Simulation summary

At the diffusion Monte Carlo on cohesion (with LDA's fixed nodes, against r2SCAN) level, Al$_{2}$BaSb$_{2}$O$_{7}$ (#155) shows a DMC correction to E$_{coh}$ of 0.02 eV per atom.
According to diffusion Monte Carlo on cohesion (with LDA's fixed nodes, against r2SCAN), AlI$_{3}$ (#12) has a DMC correction to E$_{coh}$ of 0.08 eV per atom.
According to diffusion Monte Carlo on cohesion (with LDA's fixed nodes, against r2SCAN+rVV10), PF$_{3}$ (#173) has a DMC correction to E$_{coh}$ of -0.04 eV per atom.
According to diffusion Monte Carlo on cohesion (with LDA's fixed nodes, against r2SCAN), arsenolite (As$_{4}$O$_{6}$) has a DMC correction to E$_{coh}$ of -0.04 eV per atom.